Computed values

1. orthorhombic Cu$_3$Ag$_3$Sn$_2$ [Pmm2]: SevenNet-0 (machine-learned potential) volume of the conventional unit cell 136.4 Å³, number of formula units Z 1
2. PbF2 [P-62m]: GGA-PBE volume of the conventional unit cell 145.8 Å³, number of formula units Z 3
3. tetragonal CsTbS$_2$ [I4/mcm]: r²SCAN volume of the conventional unit cell 531.8 Å³, number of atoms in the cell 16
4. tetragonal AuCoPd$_2$As$_2$ [P-4m2]: r²SCAN volume of the conventional unit cell (6 atoms) 95.49 Å³, volume per atom 15.91 Å³
5. tetragonal Ti$_4$Zr$_3$VGe$_4$ [I-42m]: r²SCAN volume of the conventional unit cell 422.2 Å³, number of formula units Z 2
6. triclinic ordered Ta$_{0.5}$Nb$_{0.5}$As$_2$ [P1]: HISS volume of the conventional unit cell (6 atoms) 105.9 Å³, volume per atom 17.65 Å³
7. hexagonal ZrCo$_6$Ge$_6$ [P6/mmm]: GGA-PBE volume of the conventional unit cell 172.7 Å³, number of atoms in the cell 13, volume per atom 13.29 Å³
8. monoclinic RbSbO$_2$ [C2/c]: r²SCAN volume of the conventional unit cell 337.4 Å³, number of atoms in the cell 16
9. orthorhombic ZrHf$_3$Si$_4$ [Pmm2]: PET-OMat-S (machine-learned potential) volume of the conventional unit cell 143.3 Å³, number of formula units Z 1
10. monoclinic LaCO [C2/m]: GGA-PBEsol volume of the conventional unit cell (Z = 4) 201.5 Å³, volume per atom 16.79 Å³
11. triclinic ordered Si$_{0.625}$Ge$_{0.375}$ [P1]: Tersoff (force field) volume of the conventional unit cell 154.2 Å³, number of atoms in the cell 8
12. monoclinic Ba$_3$Ca$_3$Se$_5$S [Cm]: HSE volume of the conventional unit cell 733.0 Å³, number of atoms in the cell 24
13. AgCu3Al2 [Cmmm]: SevenNet-0 (machine-learned potential) volume of the conventional unit cell 165.2 Å³, number of formula units Z 2
14. tetragonal In$_2$AlPSb$_2$ [I-4m2]: PET-MAD-S 1.6 (machine-learned potential) volume of the conventional unit cell 358.4 Å³, number of formula units Z 2
15. Ni2ZnAs2 [P-6m2]: r2SCAN+rVV10 volume of the conventional unit cell 144.1 Å³, number of formula units Z 2
16. orthorhombic Hf$_8$InGa$_3$C$_4$ [Imm2]: r²SCAN volume of the conventional unit cell 528.4 Å³, number of formula units Z 2, volume per atom 16.51 Å³